## Na4PdP2O8 (C2/m)
r²SCAN results
electron density of states mass: 15 m_e
effective density of conduction states at 300 K: 1.4e+21 per cm³
distance to the next conduction band: 2.10 eV
hole density of states mass: 31 m_e
effective density of valence states at 300 K: 4.3e+21 per cm³
distance to the next valence band: 0.07 eV

## NaLiNbBr6 (sodium lithium niobium bromide) (P-31c)
r²SCAN+rVV10 results
electron density of states mass: 3.0 m_e
effective density of conduction states at 300 K: 1.3e+20 per cm³
distance to the next conduction band of its spin: 0.00 eV
distance to the conduction bottom of the other spin: 0.47 eV
hole mass: 2.6 m_e
hole density of states mass: 1.5 m_e

## MgTaMoO6 (P42nm)
r²SCAN+U results
electron density of states mass: 3.3 m_e
effective density of conduction states at 300 K: 1.5e+20 per cm³
distance to the next conduction band of its spin: 0.16 eV
distance to the conduction bottom of the other spin: 0.53 eV
hole mass: 4.9 m_e
hole density of states mass: 6.3 m_e

## LaNiIrO6 (lanthanum nickel iridium oxide) (P312)
r²SCAN+U results
electron density of states mass: 2.9 m_e
effective density of conduction states at 300 K: 1.2e+20 per cm³
distance to the next conduction band of its spin: 0.14 eV
hole mass: 10 m_e
hole density of states mass: 10 m_e
effective density of valence states at 300 K: 8e+20 per cm³

## SrCuTaS4 (strontium copper tantalum sulfide) (P2_1/m)
r²SCAN+rVV10 results
electron density of states mass: 4.5 m_e
effective density of conduction states at 300 K: 2.4e+20 per cm³
distance to the next conduction band: 0.00 eV
hole mass: 2.8 m_e
hole density of states mass: 3.5 m_e
effective density of valence states at 300 K: 1.7e+20 per cm³

## Bi2V3(PO4)6 (P1)
r²SCAN+U results
electron density of states mass: 10 m_e
effective density of conduction states at 300 K: 8.3e+20 per cm³
distance to the next conduction band of its spin: 0.01 eV
distance to the conduction bottom of the other spin: 0.16 eV
hole mass: 44 m_e
hole density of states mass: 13 m_e

## Ba2CaAs2 (barium calcium arsenide) (P2_1/c)
r²SCAN+rVV10 results
electron density of states mass: 2.0 m_e
effective density of conduction states at 300 K: 7e+19 per cm³
distance to the next conduction band: 0.08 eV
hole mass: 3.2 m_e
hole density of states mass: 3.9 m_e
effective density of valence states at 300 K: 2e+20 per cm³

## Ba6Co25S27 (barium cobalt sulfide) (P-1)
r²SCAN results
electron density of states mass: 4.3 m_e
effective density of conduction states at 300 K: 2.2e+20 per cm³
distance to the next conduction band of its spin: 0.00 eV
distance to the conduction bottom of the other spin: 0.04 eV
hole mass: 2.9 m_e
hole density of states mass: 1.6 m_e

## C18H11IN2O (P-1)
r²SCAN+rVV10 results
electron density of states mass: 7.7 m_e
effective density of conduction states at 300 K: 5.4e+20 per cm³
distance to the next conduction band: 0.11 eV
hole mass: 5.2 m_e
hole density of states mass: 5.5 m_e
effective density of valence states at 300 K: 3.2e+20 per cm³

## NiF3 (nickel fluoride) (C2)
r²SCAN+U results
electron density of states mass: 2.8 m_e
effective density of conduction states at 300 K: 1.2e+20 per cm³
distance to the next conduction band of its spin: 0.42 eV
distance to the conduction bottom of the other spin: 2.08 eV
hole mass: 2.6 m_e
hole density of states mass: 2.3 m_e

## KSnSb (P63mc)
r²SCAN+rVV10 results
electron density of states mass: 1.0 m_e
effective density of conduction states at 300 K: 2.5e+19 per cm³
distance to the next conduction band: 0.49 eV
hole mass: 0.34 m_e
hole density of states mass: 0.90 m_e
effective density of valence states at 300 K: 2.1e+19 per cm³

## FrTiVF6 (francium titanium vanadium fluoride) (Imma)
r²SCAN+U results
electron density of states mass: 6.5 m_e
effective density of conduction states at 300 K: 4.2e+20 per cm³
distance to the next conduction band of its spin: 0.13 eV
distance to the conduction bottom of the other spin: 0.72 eV
hole mass: 5.4 m_e
hole density of states mass: 4.2 m_e